DFT results

Formula, Space group, Functional, Remark, Result
monoclinic lanthanum aluminum oxide La₄Al₂O₉, P2₁/c, r2SCAN, -, volume of the unit cell 948.6 Å³; number of atoms in the cell 60
rhombohedral cesium scandium oxide CsScO₂, R-3m, OFR2, -, volume of the unit cell (hexagonal axes) 190.3 Å³; number of atoms in the cell 12
TaNbMoSi6, P2, HSE06, -, volume of the unit cell 126.0 Å³; number of atoms in the cell 9
rhombohedral GeSb₂Se₄, R3m, vdW-DF-C09, -, volume of the unit cell (hexagonal axes) 544.3 Å³; number of formula units Z 3; volume per atom 25.92 Å³
orthorhombic Ag₂SnGeTe₄, Fmm2, r2SCAN, -, volume of the unit cell 1044 Å³; number of formula units Z 4
diamond cubic Si, -, SevenNet-l3i5 (machine-learned potential), -, volume of the unit cell (8 atoms) 163.4 Å³
tetragonal Pt₄Pd₆LiCu intermetallic, I4/mmm, PBEsol, -, volume of the unit cell (24 atoms) 339.2 Å³; volume per atom 14.13 Å³
rhombohedral Li₄CoCuIn₂ intermetallic, R3m, MACE-MPA-0 (machine-learned potential), -, "volume of the unit cell (hexagonal axes, 24 atoms) 373.6 Å³; volume per atom 15.57 Å³"
hexagonal sodium vanadium fluoride Na₅V₃F₁₂, P-62m, r2SCAN+U, -, volume of the unit cell 244.6 Å³; number of atoms in the cell 20
monoclinic rubidium aluminum oxide Rb₃AlO₃, C2/m, r2SCAN, -, volume of the unit cell 544.3 Å³; number of formula units Z 4
SnSi3Ge4, Pm, GFN1-xTB (tight binding), -, volume of the unit cell 193.6 Å³; number of formula units Z 1
hexagonal sodium silver fluoride NaAgF₂, P6₃/mmc, r2SCAN, -, volume of the unit cell 105.6 Å³; number of atoms in the cell 8; volume per atom 13.20 Å³
CaZrN2, R-3m, AM05, -, "volume of the unit cell (hexagonal axes, 12 atoms) 156.4 Å³; volume per atom 13.03 Å³"
rhombohedral platinum indium boride Pt₃InB, R-3m, r2SCAN, -, "volume of the unit cell (hexagonal axes, 30 atoms) 481.2 Å³"
monoclinic Pb₃Hg₃SeTeS₄, Cm, PBEsol, -, volume of the unit cell (Z = 2) 680.9 Å³
cubic barium cobalt osmium oxide Ba₂CoOsO₆, Fm-3m, PBEsol, not the ground state, volume of the unit cell (Z = 4) 505.0 Å³; volume per atom 12.62 Å³
orthorhombic barium tin zirconium oxide BaSnZr₂O₆, Amm2, PBEsol, -, volume of the unit cell 290.9 Å³; number of atoms in the cell 20
tetragonal Sr₃Ca₂ZrIr intermetallic, P4/nmm, PBEsol, -, volume of the unit cell (14 atoms) 538.3 Å³; volume per atom 38.45 Å³
monoclinic Mg₁₇AgAl₁₁ intermetallic, Cm, r2SCAN, -, volume of the unit cell (Z = 2) 1139 Å³
scheelite LaNbO₄, -, PET-OMAD-S (machine-learned potential), -, volume of the unit cell (Z = 4) 341.7 Å³
hexagonal lithium scandium silicide LiScSi, P-62m, r2SCAN, -, volume of the unit cell 153.8 Å³; number of formula units Z 3; volume per atom 17.09 Å³
cubic ScTiMo₄ intermetallic, F-43m, optB88-vdW, -, volume of the unit cell (Z = 4) 418.7 Å³
Cu2InGaTe4, I-4, PBE+D3(BJ), -, volume of the unit cell 453.4 Å³; number of formula units Z 2
orthorhombic rhodium indium antimonide Rh₂In₃Sb, Fmm2, r2SCAN, -, volume of the unit cell 476.4 Å³; number of formula units Z 4